Calculated properties

DFT-r2SCAN predicts that CoCr8 in I4/mmm, #139 has a volume of the conventional unit cell (18 atoms) of 202.9 Å³. MACE-MPA-0+D3(BJ) (machine-learned potential) predicts that C10H20N6NiO8S2 in P-1, #2 has a volume of the conventional unit cell of 474.8 Å³ and a number of atoms in the cell of 47.